Formula & Space group & experiment & Functional & Remark & Formation enthalpy [eV per atom] \\
\hline
PaCuRbTe3 & Cmcm & - & r2SCAN+rVV10 & - & -1.0 \\
Zr2TiSe6 & P-31m & - & vdW-DF-cx & doubtful: it includes the strain energy of another functional's geometry & -1.3 \\
Cu2LaMgP2 & P-3m1 & - & r2SCAN & - & -0.8 \\
MoSnS4 & Pmmn & - & PET-OMAD-S (machine-learned potential) & doubtful: it includes the strain energy of another functional's geometry & -0.4 \\
PdSr3H4O & P4/mmm & - & r2SCAN+rVV10 & - & -1.0 \\
PbLi2GeS3Se & Cm & - & SCAN & doubtful: it includes the strain energy of another functional's geometry & -0.9 \\
Ir3B2 & Fdd2 & - & r2SCAN & - & -0.2 \\
CoScTe & F-43m & - & r2SCAN+rVV10 & - & -0.8 \\
MgCsSb & P4/nmm & - & PBEsol & - & -0.6 \\
BiRbFr2Cl6 & P2_1/c & - & r2SCAN+rVV10 & - & -1.9 \\
IrCuTlBr6 & C2 & - & r2SCAN+rVV10 & - & -0.5 \\
SnCaC4N4S4 & C2 & - & HSE06 & - & -0.1 \\
GaAg3La & Cmcm & - & r2SCAN & - & -0.3 \\
Y3Mg2CaTe3Se3 & Cm & - & r2SCAN & - & -1.6 \\
Cd3AsBr3 & Pm & - & AM05 & doubtful: it includes the strain energy of another functional's geometry & -0.6 \\
Cu2MgGeTe4 & I-42m & - & r2SCAN & - & -0.3 \\
CsTaN2O8 & C2/m & - & SevenNet-l3i5+D3(BJ) (machine-learned potential) & - & -1.0 \\
Mo6AgBr13 & P-1 & - & r2SCAN+U+rVV10 & - & -0.5 \\
WP & P-6m2 & - & r2SCAN & - & -0.4 \\
In4AsSb3 & I-42m & - & LDA & doubtful: it includes the strain energy of another functional's geometry & -0.1 \\
cotunnite-type SrH2 & Pnma & formation enthalpy -43 kcal/mol (298 K) & rVV10 & - & -0.6 \\
ZrCoSn & P-62m & - & r2SCAN & - & -0.4 \\
Co7Fe3 & P4/mmm & - & r2SCAN & - & -0.1 \\
ordered Ga0.8In0.2Sb & Imm2 & - & LAK & doubtful: it includes the strain energy of another functional's geometry & -0.3 \\
Al3NiPt2 & R3m & - & HSE06 & - & -0.7 \\
Ga2Al2NSb3 & C2 & - & r2SCAN & - & -0.3 \\
Cu2LaMg2 & I4/mmm & - & PET-OMat-S (machine-learned potential) & - & -0.2 \\
CrNa2Br4 & C2/m & - & r2SCAN+U+rVV10 & - & -1.4 \\
Rb5AgBi2 & P63/mmc & - & r2SCAN+rVV10 & - & -0.4 \\
B3AlPSb3 & R3m & - & MACE-MPA-0 (machine-learned potential) & - & 0.3 \\
BeZr2As & P2_1/m & - & r2SCAN & - & -0.9 \\
AuTaF6 & R-3 & - & HSE06 & doubtful: it includes the strain energy of another functional's geometry & -2.6 \\